DFT results

TiSn2O4 in C2/m; DFT-r2SCAN; volumetric mass density: 5.11 g/cm^3; energy above the lowest-energy combination of other phases: 100 meV per atom; cohesive energy: 5.35 eV per atom
trigonal LaF3, holes in the valence band; HSE06+SOC; Seebeck coefficient at 600 K and a carrier concentration of 1e+18 cm⁻³: 740 μV K⁻¹; Seebeck coefficient at 600 K and a carrier concentration of 1e+19 cm⁻³: 542 μV K⁻¹; Seebeck coefficient at 600 K and a carrier concentration of 1e+20 cm⁻³: 347 μV K⁻¹; Seebeck coefficient at 600 K and a carrier concentration of 1e+21 cm⁻³: 174 μV K⁻¹
Rh2CuSr4O9 in C2; r2SCAN+U; magnetization: 0.16 T; spin polarisation at the Fermi level: -100 %
Sr2ZrHfO6 in Fm-3m; HISS; theoretical E_g^dir: 5.923 eV